## monoclinic hafnium oxide, (V_O + N_O) complex
PBE0 results
remark: at or just beyond a band edge in HSE06
transition level ε(2-/3-) measured from the VBM: 6.22 eV
transition level ε(2-/3-) measured down from the CBM: 0.23 eV

## AgAlO2 (Pna21), interstitial Ag
hybrid DFT (HSE06) results
transition level ε(+/0) measured from the VBM: 2.32 eV
transition level ε(+/0) measured down from the CBM: 0.07 eV